HSE06 predicts that rhombohedral Pt7Ag6 [R-3m] (remark: doubtful: it includes the strain energy of another functional's geometry) has an E_form of -0.03 eV atom⁻¹.